Ta₂WSnS₈ in No. 156 was studied in vdW-DF3-opt2, where its mean atomic volume equals 19.7 Å³ per atom.
Within DFT (r2SCAN), SrMo₂SnAs₆ in No. 2 is found to have a mean atomic volume of 21.5 Å³ per atom.